| crystal | space group | case | method | result |
|---|---|---|---|---|
| Sc2(CN2)3 | R-3c | - | DD-r2SCANH | difference between the lowest direct and fundamental band gaps (E_dir − Eg) in DD-r2SCANH 0.04 eV |
| CsKPb2O3 | C2 | - | PBEsol+D3 | calculated lowest direct bandgap 1.610 eV |
| SrBeAs2 | Fmm2 | - | HSE06 | calculated energy gap 0.00 eV |
| ZnSbAsO6 | P-31c | (0001) surface, ending in half a plane of Zn over 3 O, from the bulk band edges | HSE06 | E_vac − E_VBM 8.89 eV |
| Hf2NbS3Te3 | P3m1 | -1% biaxial strain in the (0001) plane | EV93 | DOS within ~0.2 eV of EF 0.501 states/eV per atom |
| YHf2Ir3 | P4/mmm | - | r2SCAN | E_f -0.97 eV/atom |
| Ba2IrO6 | Fm-3m | - | r2SCAN | mass density 6.84 g/cm³; decomposition energy (negative if stable) 93 meV atom⁻¹; cohesive energy (E_coh) 4.88 eV/atom; electronic density of states at the Fermi level N(EF) 0.47 per eV per atom |
| C8H10ClN3O | P-1 | - | r2SCAN+rVV10 shifted to the HSE06 gap | index of refraction at 43° to the b-axis for a wavelength of 589 nm 1.55; index of refraction at 48° to the b-axis for a wavelength of 589 nm 1.88; RI at 589 nm (vibration direction 34° from a) 2.09 |